Calculated properties

At the MACE-MPA-0 (machine-learned potential) level, m-hafnia shows a cell volume V of 141.0 Å³, a number of atoms in the cell of 12 and a volume per atom of 11.75 Å³. At the DFT-PBE level, L12 Ni3Ge (Pm-3m, cubic) shows a unit cell volume (Z = 1) of 45.77 Å³. At the DFT-PBE level, LiInSe2 (P4/mmm) shows a conventional cell volume (4 atoms) of 88.23 Å³. At the DFT-r2SCAN level, SnPdU (P63/mmc, hexagonal) shows a unit cell volume of 125.4 Å³ and a number of formula units Z of 2. According to DFT-r2SCAN, Y2CaBa2C3 (P21/m, monoclinic) has a unit cell volume (Z = 6) of 1472 Å³. According to WC, cubic SrSnO3 (Pm-3m) has a conventional cell volume of 68.21 Å³, a number of formula units Z of 1 and a volume per atom of 13.64 Å³. At the r2SCAN+rVV10 level, CuCe2KSe4 (Cmcm, orthorhombic) shows a unit cell volume of 885.1 Å³ and a number of formula units Z of 4. At the BLYP level, AgCuTiF8 (P3m1, trigonal) shows a volume of the unit cell (11 atoms) of 154.4 Å³ and a volume per atom of 14.03 Å³. According to DFT-HSE06, TiSr2O3F2 (P4/nmm, tetragonal) has a conventional cell volume (Z = 2) of 225.5 Å³. At the DFT-r2SCAN level, BaCaSn3 (Cmce) shows a unit cell volume (Z = 16) of 2656 Å³. According to PET-OMat-S (machine-learned potential), SiC (Imm2) has a volume of the conventional unit cell (Z = 10) of 214.4 Å³ and a volume per atom of 10.72 Å³. At the SevenNet-l3i5 (machine-learned potential) level, Al7GaSb2As6 (Pmm2, orthorhombic) shows a conventional cell volume of 408.8 Å³, a number of formula units Z of 1 and a volume per atom of 25.55 Å³. At the optB86b-vdW level, B3 beryllium sulphide shows a unit cell volume (Z = 4) of 115.4 Å³. At the r2SCAN+rVV10 level, Sn3SbTe4 (I4/mmm) shows a volume of the unit cell of 503.0 Å³ and a number of atoms in the cell of 16. According to DFT (LDA), Ga2NAs (P3m1, trigonal) has a conventional cell volume (4 atoms) of 65.29 Å³. At the DFT-r2SCAN level, HgZr2ScB5 (P-3m1, trigonal) shows a cell volume of 218.3 Å³ and a number of atoms in the cell of 18.